Computed values

According to LAK, Cs₂NbO₃F (I4mm, #107) has a unit cell volume (Z = 2) of 262.9 Å³. At the r²SCAN level, Sr₂Bi₂O₂S₃ (C2/m, #12) shows a conventional cell volume of 411.8 Å³, a number of formula units Z of 2 and a volume per atom of 22.88 Å³. According to GGA-PBE, bcc indium metal has a unit cell volume (2 atoms) of 55.40 Å³. According to r²SCAN, Ca₂RhPtGe₄ (Amm2, #38) has a unit cell volume (16 atoms) of 307.0 Å³.